Calculated properties

According to r²SCAN, ordered NiGe₀.₇₅Si₀.₂₅ (space group P2₁/m, monoclinic) has an elastic constant (C11) of 244 GPa, an elastic constant (C12) of 154 GPa, an elastic constant (C13) of 104 GPa, an elastic constant (C22) of 205 GPa, an elastic constant (C23) of 120 GPa and an elastic constant (C33) of 209 GPa.
According to r²SCAN, In₂GaAl₂Sb₅ (space group I4̄m2, tetragonal) has an elastic constant C13 of 37.23 GPa, an elastic constant C33 of 75.15 GPa, an elastic constant C44 of 34.38 GPa, a Poisson's ratio (Hill average) of 0.267, a Vickers hardness (empirical estimate) of 4.181 GPa and a longitudinal speed of sound in a polycrystal of 4.147 km/s.
According to r2SCAN+rVV10, Cs₂PuI₂Cl₄ (space group C2/m, monoclinic) has a volume of 36.9 Å³ per atom.
At the PBEsol+D3(BJ)+SOC level, RbCsTe (space group P4/nmm, tetragonal) shows a hole mass (harmonic mean over directions) of 1.437 m_e.
At the r2SCAN with HSE06 band edges level, a nitrogen vacancy (V_N) in Mg₄TiN₄ (space group P1̄, triclinic) (2i site, fractional coordinates 0.34, 0.32, 0.53, growth regime where this defect forms most readily) shows a formation energy with Fermi level at valence band top (charge +3) of -3.12 eV, a formation energy with Fermi level at valence band top (charge +2) of -2.68 eV, a formation energy with Fermi level at valence band top (charge +1) of -1.37 eV, a formation energy with Fermi level at valence band top (charge 0) of 1.23 eV and a formation energy with Fermi level at valence band top (charge -1) of 4.39 eV.
According to r²SCAN, the InAlAs₂(110)–VPt₃ interface has an interface energy of 0.04 J/m².
According to r²SCAN, Sn₃As₄ (space group I4̄3d, cubic) has a lowest optical phonon at the zone centre (negative if imaginary) of 38.20 cm⁻¹.
According to r²SCAN, Sr₇Ag₂Au₂ (space group Imm2, orthorhombic) has an elastic constant (C11) of 39.2 GPa, an elastic constant (C12) of 22.1 GPa, an elastic constant (C13) of 20.7 GPa, an elastic constant (C22) of 33.7 GPa, an elastic constant (C23) of 15.8 GPa and an elastic constant (C33) of 33.0 GPa.
According to r²SCAN, Mg8In3Bi2 (space group Cmmm) has a states at the Fermi level per eV per atom of its element (In 5s) of 0.092, a states at the Fermi level per eV per atom of its element (In 5p) of 0.61, a states at the Fermi level per eV per atom of its element (Bi 6s) of 0.024 and a states at the Fermi level per eV per atom of its element (Bi 6p) of 0.20.
At the r2SCAN+rVV10 level, Ba₂SrSn₂Sb₄ (space group C2/m, monoclinic) shows an interband ε2 (0.5 eV) of 8.2, an interband ε2 (0.75 eV) of 20, an interband ε2 (1 eV) of 22, an interband ε2 (1.25 eV) of 16, an interband ε2 (1.5 eV) of 13 and an interband ε2 (2 eV) of 14.
At the r2SCAN+rVV10 level, Pb₂CdSnSe₄ (space group R3̄m, rhombohedral) shows a formation energy of -0.60 eV per atom.
At the r2SCAN+rVV10 with HSE06 band edges level, Fm-3m MnS(100) on P3121 Te(10-10) shows a valence offset (film less substrate) of -0.496 eV and a conduction offset (film less substrate) of 1.91 eV.
According to HSE06+D3, Ga₁₂PoS₁₁ (space group P3m1, trigonal) has a density of 4.49 g/cm³ and an energy above competing phases of 39 meV/atom.
According to r2SCAN+SOC, RhAg (space group Pm3̄m, cubic) has a density of states within about 0.2 eV of the Fermi level of 0.887 states/eV per atom, a largest spin moment on one atom of 1.064 μB and a largest orbital moment on one atom, in size of 0.123 μB.
According to SCAN, RbPtO₆I (space group P312, trigonal) has a calculated smallest direct gap of 2.590 eV.
At the r2SCAN+D3(BJ) level, GeCl₂F₂ (space group Fdd2, orthorhombic) (remark: doubtful) shows a lattice constant a of 10.23 Å.
At the r²SCAN level, Ca₂MgPt₂In₃ (space group Cm, monoclinic) shows a wavelength (dip in reflectance) of 560 nm and a reflectance (dip in reflectance) of 47 %.
At the HSE level, K₂LiCu₃F₁₂ (space group C2, monoclinic) shows a calculated least direct gap of 3.07 eV.
According to r2SCAN+U, Ba₂ErCu₃O₆ (space group P4/mmm, tetragonal) has a field gradient Vzz (Ba) of 14.4 ×10²¹ V/m², a field gradient's asymmetry (Ba) of 0.00, a quadrupole coupling size (Ba) of 82.2 MHz and a highest NQR line (Ba) of 41.1 MHz.
At the r2SCAN with HSE06 band edges level, a substitutional nitrogen impurity at the oxygen site (N_O) in YAP (yttrium orthoaluminate) (defect on 8d at 0.21, 0.54, 0.71, under the growth conditions where it forms most easily) (remark: further charges may be stable) shows a formation energy with Fermi level at valence band top (charge +3) of -1.87 eV, a formation energy with Fermi level at valence band top (charge 0) of 2.33 eV and a formation energy with Fermi level at valence band top (charge -1) of 4.83 eV.
According to GGA-PBEsol, BaMgAl₃ (space group I4̄m2, tetragonal) has a density of states within about 0.4 eV of the Fermi level of 0.370 states/eV per atom.
At the r²SCAN level, HfTi₂Ge (space group Cmcm, orthorhombic) shows a resistivity times mean free path along worst axis of 53.8 ×10⁻¹⁶ Ω m².
According to r²SCAN, Y4C (space group P-3m1) has a reflectance (450 nm) of 39 %, a reflectance (550 nm) of 44 %, a reflectance (633 nm) of 45 % and a reflectance (650 nm) of 45 %.
At the PET-OMat-S (machine-learned potential) level, K₂InGaS₄ (space group C2, monoclinic) (periodic 1/1 multilayer) shows a volume of 34.8 Å³ per atom.